{"formula": "Si3GeCSn", "sg": "Cm, No. 8", "xc": "PBE", "unit cell volume [Å³]": 463.3, "number of formula units Z": 4}
{"formula": "vacancy-ordered double perovskite Rb2SnCl6", "xc": "MS-B86bl", "unit cell volume [Å³]": 1240, "number of formula units Z": 4, "volume per atom [Å³]": 34.43}
{"formula": "B1 YN", "xc": "PBE", "unit cell volume [Å³]": 118.0, "number of atoms in the cell": 8}
{"formula": "ScNO4", "sg": "I41/amd", "xc": "PBEsol", "volume of the unit cell [Å³]": 227.7, "number of formula units Z": 4}